{"compound": "Sr₂Ir₄InGe₃", "space_group": "P4̄m2", "method": "r²SCAN", "shear modulus μ [GPa]": 48.3, "Young modulus [GPa]": 129, "Poisson ratio (ν)": 0.34, "mass density [g/cm3]": 10.9, "bulk modulus −V(∂P/∂V) [GPa]": 132, "elastic anisotropy index Aᵁ": 0.11}
{"compound": "CdAt", "space_group": "P3̄m1", "method": "r²SCAN+rVV10", "average volume per atom [Å^3/atom]": 39.6}
{"compound": "La₂NiO₄", "space_group": "I4/mmm", "method": "r²SCAN+U shifted to the HSE06 gap", "E_onset (direct absorption, α = 1/μm) [eV]": 4.26, "calculated absorption onset relative to the band gap [eV]": 1.64, "E_onset (direct absorption, α = 10/μm) [eV]": 4.97, "α_direct at λ = 589 nm [per μm]": 0.00, "ideal solar cell efficiency for a 0.5 μm thick absorber with direct absorption only [%]": 0.0}
{"compound": "Y₃SbTe₂", "space_group": "P3̄m1", "method": "r²SCAN+rVV10", "optical absorption per unit volume of a small spherical particle in water between 400 and 700 nm [μm²/μm³]": 13, "optical absorption per unit volume of a small spherical particle in water between 700 and 1350 nm [μm²/μm³]": 22}
{"compound": "Ga₃Al₈", "space_group": "C2/m", "method": "r²SCAN", "bulk elastic modulus [GPa]": 82}
{"compound": "Li₅IrO₅", "space_group": "C2/m", "method": "r²SCAN", "absolute value of the spin moment μS at the Ir site (SOC included) [Bohr magnetons]": 0.77}
{"compound": "Sr₄BiNTe", "space_group": "I4mm", "method": "r²SCAN+rVV10", "shear modulus μ [GPa]": 24.7, "Young modulus [GPa]": 61.9, "Poisson ratio (ν)": 0.25, "mass density [g/cm3]": 5.30, "bulk modulus −V(∂P/∂V) [GPa]": 41.8, "elastic anisotropy index Aᵁ": 0.29}
{"compound": "Y3Ir2AuZn3", "space_group": "P-62m", "method": "r²SCAN", "mean net atomic charge of Y from Bader analysis [e]": 1.71, "mean net atomic charge of Ir from Bader analysis [e]": -1.91, "mean net atomic charge of Au from Bader analysis [e]": -1.35, "mean net atomic charge of Zn from Bader analysis [e]": 0.01}
{"compound": "InPO₄·H₂O", "space_group": "P1̄", "system": "mobile electrons", "method": "HSE06 with spin–orbit coupling", "highest power factor normalised by the relaxation time at 300 K [×10¹⁰ W/(m K² s)]": 2.8, "highest power factor normalised by the relaxation time at 600 K [×10¹⁰ W/(m K² s)]": 7.8, "highest power factor normalised by the relaxation time at 900 K [×10¹⁰ W/(m K² s)]": 14}
{"compound": "ScInS₂", "space_group": "R3̄m", "method": "PBEsol", "transverse acoustic velocity vT in polycrystalline form [km s⁻¹]": 2.711, "elastic Debye temperature θD [K]": 322.3}
{"compound": "V₆Ni₇", "space_group": "R3̄m", "method": "r²SCAN", "μ0M [T]": 0.28, "spin polarisation P(EF) [%]": 27}
{"compound": "Ti₂Ni₂SnSb", "space_group": "R3m", "method": "r²SCAN", "imaginary part of the interband dielectric function at 3 eV": 16, "imaginary part of the interband dielectric function at 5 eV": 8.7}
{"compound": "AgCu₂SbTe₄", "space_group": "I4̄2m", "method": "optB86b-vdW", "density of electronic states g(E) within roughly 0.2 eV on either side of the Fermi level [states/eV per atom]": 0.239}
{"compound": "ScZrAu2", "space_group": "P4/mmm", "method": "r²SCAN", "Zr quadrupolar coupling constant CQ (absolute value) [MHz]": 14.4, "position of the highest-frequency peak in the zirconium NQR spectrum [MHz]": 4.31}
{"compound": "GaAl3As4", "space_group": "P-43m", "system": "Mg on Ga's site", "method": "r²SCAN with HSE06 band edges", "(0/-1) acceptor level above the valence band [eV]": 0.07, "(0/-1) acceptor level below the conduction band [eV]": 1.82}
{"compound": "Sr₂Pd₂Al₃", "space_group": "C2/m", "method": "r²SCAN", "optical absorption per unit volume of a small spherical particle in water between 400 and 700 nm [μm²/μm³]": 26, "optical absorption per unit volume of a small spherical particle in water between 700 and 1350 nm [μm²/μm³]": 7.2}